Simulation summary

According to r2SCAN+U, tetragonal CuBe₂O₃ (space group P4₂/mmc, #131) has a unit cell volume (Z = 2) of 96.72 Å³.

According to PBEsol, Zr4PbC2Se (space group P-6m2) has a cell volume V of 136.6 Å³ and a number of atoms in the cell of 8.

According to SevenNet-0 (machine-learned potential), orthorhombic HfScB₄ (space group Immm, #71) has a volume of the unit cell (12 atoms) of 119.9 Å³.

At the r2SCAN level, tetragonal Na₃H₂At (space group I4/mmm, #139) shows a unit cell volume (Z = 2) of 253.4 Å³.

At the PET-MAD-S 1.6 (machine-learned potential) level, trigonal Pb₃HfZrTiO₉ (space group P3m1, #156) shows a unit cell volume of 206.9 Å³ and a number of atoms in the cell of 15.

At the PET-OMAD-S (machine-learned potential) level, tetragonal Hf₄RhCu (space group P4/mmm, #123) shows a unit-cell volume (Z = 1) of 109.4 Å³.

According to r2SCAN+rVV10, monoclinic Ti₂O₃(OH)₂·2H₂O (space group C2/m, #12) has a volume of the conventional unit cell of 786.6 Å³, a number of atoms in the cell of 90 and a volume per atom of 8.740 Å³.

According to Stillinger-Weber (force field), Cd5HgSe2Te4 (space group P3m1) has a volume of the unit cell (Z = 1) of 381.0 Å³ and a volume per atom of 31.75 Å³.